According to DFT-r2SCAN, AlB2-type HfB2 (P6/mmm) has a highest phonon frequency of 826 cm-1, a mean phonon frequency of 480 cm-1, a Debye temperature of the mean phonon frequency of 920 K, a widest phonon gap of 210 cm-1, a zero point energy of 89.2 meV/atom and an isochoric specific heat at 298 K of 0.239 J/(g K). Experimentally, it has a Debye temperature of 550 K.
At the DFT-r2SCAN level, MgB4 (Pnma) shows a highest phonon frequency of 1135 cm-1, a highest longitudinal phonon frequency at gamma of 1135 cm-1, a mean phonon frequency of 593 cm-1, a Debye temperature of the mean phonon frequency of 1138 K, a widest phonon gap of 68 cm-1 and a zero point energy of 110.3 meV/atom.
According to DFT-r2SCAN, CaAg2 (Imma) has a highest phonon frequency of 193 cm-1, a mean phonon frequency of 110 cm-1, a Debye temperature of the mean phonon frequency of 211 K, a widest phonon gap of 0 cm-1, a zero point energy of 20.4 meV/atom and an isochoric specific heat at 298 K of 0.285 J/(g K).
According to r2SCAN+U, SrCo6O11 (P63/mmc) has a highest phonon frequency of 787 cm-1, a mean phonon frequency of 426 cm-1, a Debye temperature of the mean phonon frequency of 817 K, a widest phonon gap of 43 cm-1, a zero point energy of 79.2 meV/atom and an isochoric specific heat at 298 K of 0.508 J/(g K).
At the DFT-r2SCAN level, YCoAl2 (Cmcm) shows a highest phonon frequency of 356 cm-1, a mean phonon frequency of 211 cm-1, a Debye temperature of the mean phonon frequency of 405 K, a widest phonon gap of 0 cm-1, a zero point energy of 39.2 meV/atom and an isochoric specific heat at 298 K of 0.449 J/(g K).
According to r2SCAN+rVV10, calcium polonide (Fm-3m) has a highest phonon frequency of 213 cm-1, a highest longitudinal phonon frequency at gamma of 199 cm-1, a mean phonon frequency of 109 cm-1, a Debye temperature of the mean phonon frequency of 210 K, a widest phonon gap of 50 cm-1 and a zero point energy of 20.3 meV/atom.
At the DFT-r2SCAN level, La6PtO12 (R-3) (remark: may be too low, without LO-TO splitting) shows a highest phonon frequency of 627 cm-1.
At the DFT-r2SCAN level, SrAl12O19 (P63mc) shows a highest phonon frequency of 914 cm-1, a highest longitudinal phonon frequency at gamma of 914 cm-1, a mean phonon frequency of 483 cm-1, a Debye temperature of the mean phonon frequency of 927 K, a widest phonon gap of 18 cm-1 and a zero point energy of 89.8 meV/atom.
According to DFT-r2SCAN, Ag2AlF5 (Immm) has a highest phonon frequency of 682 cm-1, a highest longitudinal phonon frequency at gamma of 682 cm-1, a mean phonon frequency of 269 cm-1, a Debye temperature of the mean phonon frequency of 516 K, a widest phonon gap of 34 cm-1 and a zero point energy of 50.0 meV/atom.
At the r2SCAN+U level, hexagonal lithium manganese borate shows a highest phonon frequency of 1369 cm-1, a highest longitudinal phonon frequency at gamma of 1367 cm-1, a mean phonon frequency of 495 cm-1, a Debye temperature of the mean phonon frequency of 949 K, a widest phonon gap of 267 cm-1 and a zero point energy of 92.0 meV/atom.
At the DFT-r2SCAN level, rocksalt indium monoarsenide shows a highest phonon frequency of 172 cm-1, a mean phonon frequency of 100 cm-1, a Debye temperature of the mean phonon frequency of 192 K, a widest phonon gap of 0 cm-1, a zero point energy of 18.6 meV/atom and an isochoric specific heat at 298 K of 0.257 J/(g K). Experimentally, InAs (sphalerite, F-43m) has a Debye temperature of 249 K (0 K).
According to r2SCAN+rVV10, calcium superoxide (P2/m) has a highest phonon frequency of 1583 cm-1, a mean phonon frequency of 329 cm-1, a Debye temperature of the mean phonon frequency of 631 K, a widest phonon gap of 683 cm-1, a zero point energy of 61.2 meV/atom and an isochoric specific heat at 298 K of 0.974 J/(g K).
At the DFT-r2SCAN level, Sr2HfIrO6 (C2/m) (remark: has imaginary modes; may be too low, without LO-TO splitting) shows a highest phonon frequency of 831 cm-1.
According to r2SCAN+rVV10, Cs3TaSe4 (Pnma) has a highest phonon frequency of 297 cm-1, a highest longitudinal phonon frequency at gamma of 297 cm-1, a mean phonon frequency of 103 cm-1, a Debye temperature of the mean phonon frequency of 198 K, a widest phonon gap of 143 cm-1 and a zero point energy of 19.2 meV/atom.
At the r2SCAN+rVV10 level, CsErZnSe3 (Cmcm) shows a highest phonon frequency of 247 cm-1, a highest longitudinal phonon frequency at gamma of 247 cm-1, a mean phonon frequency of 121 cm-1, a Debye temperature of the mean phonon frequency of 233 K, a widest phonon gap of 14 cm-1 and a zero point energy of 22.5 meV/atom.
According to DFT-r2SCAN, CuCrSnS4 (Imma) has a highest phonon frequency of 380 cm-1, a mean phonon frequency of 224 cm-1, a Debye temperature of the mean phonon frequency of 430 K, a widest phonon gap of 0 cm-1, a zero point energy of 41.7 meV/atom and an isochoric specific heat at 298 K of 0.432 J/(g K).
At the DFT-r2SCAN level, Gd2ReO5 (P4/n) shows a highest phonon frequency of 780 cm-1, a mean phonon frequency of 320 cm-1, a Debye temperature of the mean phonon frequency of 613 K, a widest phonon gap of 44 cm-1, a zero point energy of 59.5 meV/atom and an isochoric specific heat at 298 K of 0.274 J/(g K).
At the r2SCAN+rVV10 level, Ag2TaF8 (C2/m) (remark: has imaginary modes; may be too low, without LO-TO splitting) shows a highest phonon frequency of 699 cm-1.
According to DFT-r2SCAN, LiCaAlN2 (P2_1/c) has a highest phonon frequency of 773 cm-1, a highest longitudinal phonon frequency at gamma of 773 cm-1, a mean phonon frequency of 418 cm-1, a Debye temperature of the mean phonon frequency of 802 K, a widest phonon gap of 0 cm-1 and a zero point energy of 77.7 meV/atom.
At the r2SCAN+U level, MgMnB2O5 (P-1) shows a highest phonon frequency of 1559 cm-1, a highest longitudinal phonon frequency at gamma of 1534 cm-1, a mean phonon frequency of 542 cm-1, a Debye temperature of the mean phonon frequency of 1040 K, a widest phonon gap of 178 cm-1 and a zero point energy of 100.8 meV/atom.
According to r2SCAN+U, ZrVSi2O7 (C2) has a highest phonon frequency of 1240 cm-1, a highest longitudinal phonon frequency at gamma of 1240 cm-1, a mean phonon frequency of 467 cm-1, a Debye temperature of the mean phonon frequency of 896 K, a widest phonon gap of 133 cm-1 and a zero point energy of 86.9 meV/atom.
According to DFT-r2SCAN, SmBi2O4Br (P4/mmm) has a highest phonon frequency of 565 cm-1, a mean phonon frequency of 247 cm-1, a Debye temperature of the mean phonon frequency of 475 K, a widest phonon gap of 13 cm-1, a zero point energy of 46.0 meV/atom and an isochoric specific heat at 298 K of 0.241 J/(g K).
According to DFT-r2SCAN, TiSnO4 (Cm) has a highest phonon frequency of 811 cm-1, a highest longitudinal phonon frequency at gamma of 811 cm-1, a mean phonon frequency of 386 cm-1, a Debye temperature of the mean phonon frequency of 741 K, a widest phonon gap of 0 cm-1 and a zero point energy of 71.8 meV/atom.
At the DFT-r2SCAN level, Sr3In11 (Immm) shows a highest phonon frequency of 165 cm-1, a mean phonon frequency of 85 cm-1, a Debye temperature of the mean phonon frequency of 164 K, a widest phonon gap of 9 cm-1, a zero point energy of 15.9 meV/atom and an isochoric specific heat at 298 K of 0.225 J/(g K).
According to r2SCAN+rVV10, MgZnSe2 (P3m1) has a highest phonon frequency of 337 cm-1, a highest longitudinal phonon frequency at gamma of 337 cm-1, a mean phonon frequency of 174 cm-1, a Debye temperature of the mean phonon frequency of 334 K, a widest phonon gap of 49 cm-1 and a zero point energy of 32.3 meV/atom.
At the DFT-r2SCAN level, Y3AlO6 (Cmc2_1) shows a highest phonon frequency of 800 cm-1, a highest longitudinal phonon frequency at gamma of 800 cm-1, a mean phonon frequency of 366 cm-1, a Debye temperature of the mean phonon frequency of 702 K, a widest phonon gap of 42 cm-1 and a zero point energy of 68.0 meV/atom.
At the DFT-r2SCAN level, Sc3S4 (C2/m) shows a highest phonon frequency of 355 cm-1, a mean phonon frequency of 232 cm-1, a Debye temperature of the mean phonon frequency of 444 K, a widest phonon gap of 0 cm-1, a zero point energy of 43.1 meV/atom and an isochoric specific heat at 298 K of 0.594 J/(g K).
At the r2SCAN+rVV10 level, GaIrS3 (P21/m) shows a highest phonon frequency of 435 cm-1, a highest longitudinal phonon frequency at gamma of 435 cm-1, a mean phonon frequency of 244 cm-1, a Debye temperature of the mean phonon frequency of 467 K, a widest phonon gap of 44 cm-1 and a zero point energy of 45.3 meV/atom.
According to DFT-r2SCAN, LaCuW2O8 (P-1) has a highest phonon frequency of 953 cm-1, a highest longitudinal phonon frequency at gamma of 953 cm-1, a mean phonon frequency of 356 cm-1, a Debye temperature of the mean phonon frequency of 682 K, a widest phonon gap of 45 cm-1 and a zero point energy of 66.1 meV/atom.
According to DFT-r2SCAN, magnesium monoxide (Fm-3m) has a highest phonon frequency of 719 cm-1, a highest longitudinal phonon frequency at gamma of 719 cm-1, a mean phonon frequency of 402 cm-1, a Debye temperature of the mean phonon frequency of 771 K, a widest phonon gap of 0 cm-1 and a zero point energy of 74.8 meV/atom. In experiments on MgO (Fm-3m), the zone-centre LO phonon is 717 cm⁻¹ (NaCl type, infrared reflection analysis) and the Debye temperature is 942 K (298 K, from elastic constants, sound velocities).
At the r2SCAN+rVV10 level, TeSe2 (C2) shows a highest phonon frequency of 217 cm-1, a mean phonon frequency of 115 cm-1, a Debye temperature of the mean phonon frequency of 221 K, a widest phonon gap of 27 cm-1, a zero point energy of 21.4 meV/atom and an isochoric specific heat at 298 K of 0.254 J/(g K).
According to r2SCAN+rVV10, Na4HgP2 (R-3m) has a highest phonon frequency of 377 cm-1, a highest longitudinal phonon frequency at gamma of 377 cm-1, a mean phonon frequency of 158 cm-1, a Debye temperature of the mean phonon frequency of 303 K, a widest phonon gap of 76 cm-1 and a zero point energy of 29.3 meV/atom.